DFT results

With r²SCAN, we obtain for Ni2Pt [C2/m] a μ_0M_s of 0.61 T and a spin polarization ratio at the Fermi level of -74 %.
When Fe2CrO4 (spinel, Fd-3m) is measured, the saturation moment per atom is 0.343 μB (4 K). Calculations on Fe2CrO4 [P41] with r2SCAN+U yield a μ_0M_s of 0.32 T.
With r²SCAN, we obtain for Ti3Co [Pnma] a μ_0M_s of 0.067 T and a spin polarization ratio at the Fermi level of 8 %.
With r²SCAN, we obtain for Cs3PuO4(OH)2·H2O [P21/c] a μ_0M_s of 0.047 T.
With r²SCAN, we obtain for Sc6MnBi2 [P-62m] a μ_0M_s of 0.068 T and a spin polarization ratio at the Fermi level of 14 %.
With r²SCAN, we obtain for Hf4PdZn3 [P4/mmm] a μ_0M_s of 0.052 T and a spin polarization ratio at the Fermi level of 25 %.
Calculations on PuHF [P4/nmm] with r²SCAN yield a μ_0M_s of 1.58 T and a spin polarization ratio at the Fermi level of 86 %.
Calculations on K2F3 [Imma] with r²SCAN yield a μ_0M_s of 0.12 T.
Calculations on CoPt2 [I41/amd] with r²SCAN yield a μ_0M_s of 0.77 T and a spin polarization ratio at the Fermi level of -40 %.
With r²SCAN, we obtain for Ba28Al11 [Imm2] a μ_0M_s of 0.009 T and a spin polarization ratio at the Fermi level of 66 %.
Calculations on ScCo2 [P63/mmc] with r²SCAN yield a μ_0M_s of 0.69 T and a spin polarization ratio at the Fermi level of -47 %.
With r²SCAN, we obtain for Cu3Cr4Se8 [Imm2] a μ_0M_s of 0.44 T and a spin polarization ratio at the Fermi level of 64 %.